Computed values

YTi₂O₅ (Pmn2₁), gap: HSE06, wavelength: 589, thickness: 500; r²SCAN+U with independent particles and HSE06's gap, at long wavelengths; zero-frequency IPA refractive index n(0): 2.12; independent-particle birefringence Δn in the long-wavelength limit: 0.101
cadmium hydroxychloride (Cd(OH)Cl) (R3m), gap: HSE06, wavelength: 589, thickness: 500; r²SCAN+rVV10 with independent particles and HSE06's gap, at long wavelengths; zero-frequency IPA refractive index n(0): 1.83; independent-particle birefringence Δn in the long-wavelength limit: 0.014
SrICl (Pnma), gap: HSE06, wavelength: 589, thickness: 500; r²SCAN+rVV10 with independent particles and HSE06's gap, at long wavelengths; zero-frequency IPA refractive index n(0): 1.84; independent-particle birefringence Δn in the long-wavelength limit: 0.014